We ran DFT-r2SCAN on ZrSiC₂ (Pmc2₁) and found that its density is 4.595 g/cm³, its mean distance to the nearest neighbour is 1.953 Å, its lattice constant a is 3.350 Å, its lattice constant b is 6.209 Å, its lattice constant c is 4.981 Å and its mean distance from the Zr site to its 4 nearest neighbours is 2.209 Å.